Simulation summary

- Ti3TaCo2 in P4/mmm: r2SCAN + SOC Ta orbital moment for magnetization along the c axis -0.002 μ_B, Co orbital moment for magnetization along the c axis 0.043 μ_B, Ta orbital moment for magnetization along [110] 0.006 μ_B, Co orbital moment for magnetization along [110] 0.043 μ_B
- Al2Te2Se in Imm2: r2SCAN+rVV10 shear modulus of elasticity 18.9 GPa, E 46.9 GPa, Poisson's ratio 0.24, density 4.33 g cm⁻³, K 28.8 GPa, elastic anisotropy (universal index) 1.4
- trigonal Ta2Ti2CN in P-3m1: PET-MAD-S 1.6 (machine-learned potential) bulk elastic modulus 204 GPa
- monoclinic ScInSe3 in P2_1/m: rev-vdW-DF2 hole eff. mass (directional harmonic avg.) 0.374 m_0
- monoclinic PbPdPaSe3 in P2_1/m: r2SCAN+rVV10 net spin moment 0.00 Bohr magnetons per atom
- hexagonal SiSe2 in P6_3/mmc: MGGAC (remark: doubtful) near-Fermi-level density of states (DOS, window half-width ≈ 0.2 eV) 0.325 states/eV per atom
- rhombohedral Li2Pb2S3 in R-3m: r2SCAN+rVV10 density 5.70 g cm⁻³, energy relative to the most stable decomposition products 25 meV per atom, cohesive energy per atom 3.67 eV/atom
- AmMg2H6 in P4/mmm: HSE calculated Eg 0.20 eV
- Mn3PS8 in R-3m: r2SCAN+rVV10 1L electron affinity 5.29 eV, net magnetisation M of the isolated layer 8 μB per formula unit, monolayer thickness excluding van der Waals radii 2.64 angstrom, lattice strain on going from bulk to free-standing monolayer 0.0 %, basal spacing of the crystal 5.73 angstrom, nearest atom-pair distance across the interlayer gap 3.66 angstrom
- tetragonal ScMg2CSb in P4/mmm: r²SCAN DOS at EF with SOC 0.10 per eV per atom
- orthorhombic GaNpBr4 in Imma: r2SCAN+rVV10 calculated Eg^dir 1.69 eV, calculated band gap in the presence of spin-orbit coupling 1.62 eV
- tetragonal BaCa2SbAs in P4mm: r2SCAN+rVV10 principal EFG component Vzz at the Ba site -5.17 ×10²¹ V/m², EFG asymmetry parameter η at the Ba site 0.00, size of the Ba NMR quadrupolar coupling CQ 29.5 MHz, maximum barium nuclear quadrupole resonance (NQR) frequency 14.8 MHz, principal EFG component Vzz at the Ca site -4.37 ×10²¹ V/m², EFG asymmetry parameter η at the Ca site 0.22
- rhombohedral Ba3Cr2S6 in R-3c: r2SCAN+rVV10 (remark: not the ground state) maximum local spin moment 2.988 μ_B
- hexagonal YGe in P6_3/mmc, starting prototype: NiAs: optB88-vdW formation energy -0.66 eV/atom
- orthorhombic Ti3WMo2B4 in Amm2: r²SCAN per-atom electron population of the occupied Ti(3d) states 2.9, band center ε_3d − EF of occupied Ti states -1.94 eV, per-atom electron population of the occupied W(5d) states 4.9, band center ε_5d − EF of occupied W states -3.04 eV, per-atom electron population of the occupied Mo(4d) states 5.2, band center ε_4d − EF of occupied Mo states -2.89 eV
- orthorhombic Na2Si2S5 in Cmcm, at a temperature of 300 K: r²SCAN phonon thermal conductivity in the a direction inside one 100 nm grain 0.42 W/(m K), single-grain lattice thermal conductivity κl (b axis, 100 nm grain) 0.50 W/(m K), lattice thermal conductivity κL of an individual 100 nm crystallite along the c axis 0.68 W/(m K)
- Pd4Au3In in I4/mmm: r²SCAN electron-phonon resistivity at 300 K 5.0 μΩ·cm
- tetragonal CeRhGe3 in I4mm: r²SCAN per-atom electron population of the occupied Ge(4s) states 1.4, band center ε_4s − EF of occupied Ge states -8.73 eV, per-atom electron population of the occupied Ge(4p) states 2.6, band center ε_4p − EF of occupied Ge states -3.55 eV
- Zn2SnSiN4 in I-4: r²SCAN energy offset between the first and second valence bands 0.58 eV
- cubic ZnAgRhH6 in F-43m: PET-OMAD-S (machine-learned potential) lowest q = 0 optical phonon frequency ν_opt (minus sign if imaginary) -498.9 cm⁻¹
- tetragonal Nb2ZnIn in P4/mmm: r²SCAN size of the Zn NMR quadrupolar coupling CQ 18.9 MHz, maximum zinc nuclear quadrupole resonance (NQR) frequency 5.67 MHz, principal EFG component Vzz at the In site -14.8 ×10²¹ V/m², EFG asymmetry parameter η at the In site 0.00, size of the In NMR quadrupolar coupling CQ 276 MHz, maximum indium nuclear quadrupole resonance (NQR) frequency 45.9 MHz
- tetragonal K2Sc2Sb2O in I4/mmm: r2SCAN+rVV10 per-atom electron population of the occupied K(3p) states 6.0, band center ε_3p − EF of occupied K states -14.54 eV, per-atom electron population of the occupied Sc(3d) states 1.6, band center ε_3d − EF of occupied Sc states -2.58 eV, per-atom electron population of the occupied Sb(5s) states 1.7, band center ε_5s − EF of occupied Sb states -8.65 eV
- tetragonal Zn5S2Te3(100) in I-4m2, thickness t = 8.2 Å: GGA-PBEsol surface ionization potential 5.12 eV
- trigonal Pd2Hg(10-10) in P-3m1: r2SCAN+rVV10 work function φ 4.70 eV
- Sr3Ag2Sb4 in C2/m: r2SCAN+rVV10 imaginary dielectric function ε2 (interband only) at 0.5 eV 34, imaginary dielectric function ε2 (interband only) at 0.75 eV 35, imaginary dielectric function ε2 (interband only) at 1 eV 23, imaginary dielectric function ε2 (interband only) at 1.25 eV 19, imaginary dielectric function ε2 (interband only) at 1.5 eV 15, imaginary dielectric function ε2 (interband only) at 2 eV 11
- rhombohedral Y2Mg15Zn2 in R-3m: r²SCAN colour parameter L* 89, CIELAB a* 0.00, b* (CIELAB color) -1, chroma (C*ab) 2
- TaNb2Au6 in R-3m, at 4 GPa: r2SCAN+SOC volume per atom 16.8 A^3/atom
- RbMnScS3 in Cmcm: r²SCAN principal EFG component Vzz at the Rb site 3.76 ×10²¹ V/m², EFG asymmetry parameter η at the Rb site 0.34, size of the Rb NMR quadrupolar coupling CQ 12.1 MHz, maximum rubidium nuclear quadrupole resonance (NQR) frequency 6.18 MHz, principal EFG component Vzz at the Mn site -3.31 ×10²¹ V/m², EFG asymmetry parameter η at the Mn site 0.24
- hexagonal Sc2(SeO3)3 in P6_3/m, electrons in the conduction band: HSE06 + SOC S (300 K, doping 1e+18 cm⁻³) -528 μV/K, S (300 K, doping 1e+19 cm⁻³) -331 μV/K, S (300 K, doping 1e+20 cm⁻³) -152 μV/K, S (300 K, doping 1e+21 cm⁻³) -34 μV/K
- tetragonal Sc2NiIr in P4/mmm: r²SCAN mean Bader charge on scandium atoms 1.56 e, mean Bader charge on nickel atoms -1.13 e, mean Bader charge on iridium atoms -2.00 e
- amorphous SiSbSe (atomic ratio Si:Sb:Se = 14:54:32): r2SCAN with HSE06's shift (remark: a learned potential made the glass) index of refraction (n) for 1550 nm light 4.397
- amorphous As3S7: r2SCAN+rVV10 (remark: a learned potential made the glass) isochoric specific heat capacity from harmonic phonons at 500 K 0.532 J g⁻¹ K⁻¹, isochoric specific heat capacity from harmonic phonons at 600 K 0.538 J g⁻¹ K⁻¹